Q: What does r2SCAN give for Pd₇SbP₂ in No. 139?
A: The electron occupation of the 3p subshell per phosphorus atom is 3.5 and the EF-referenced center of mass of the occupied P 3p partial DOS is -5.48 eV.

Task: estimate the r²SCAN+rVV10 result for KEuCu₂Te₄ in No. 99.
Answer: magnetic polarization J 0.37 T and spin polarization at the Fermi level 80 %

Q: What does r2SCAN give for K2CuP2O7 in Pnma?
A: The electron density-of-states effective mass is 18 m0, the electron effective density of states (Nc) at room temperature is 1.9e+21 cm^-3, the separation between the lowest conduction band and the next one of the same spin is 0.00 eV, the effective mass of a hole (m*h) is 39 m0, the mh* (DOS) is 15 m0 and the valence band effective density of states Nv at room temperature is 1.4e+21 cm^-3.

Task: estimate the r²SCAN+rVV10 result for Na₂S₅(110) covered by SrHfO₃(001).
Answer: interface separation energy 0.57 J/m^2, shortest distance across the interface 2.35 Å and interface dipole potential 0.65 eV

Task: estimate the r2SCAN result for the (001) surface of BaGa2SiS6 in P1 (remark: may be polar).
Answer: surface energy 0.52 J/m^2

Q: What does r2SCAN give for Li₅CoN₄ in No. 83?
A: The shear modulus G is 96 GPa and the elastic modulus (E) is 226 GPa.

Task: estimate the r²SCAN+U+rVV10 result for CdI2-type nickel dioxide (T/K = 300).
Answer: wavenumber below which modes carry 50% of the heat in a polycrystal with 100 nm grains 204 cm-1 and wavenumber below which modes carry 90% of the heat in a polycrystal with 100 nm grains 386 cm-1

Q: What does r²SCAN+rVV10 give for SrLaAuSeS₂ in No. 63?
A: The ΔEf is -1.79 eV/atom.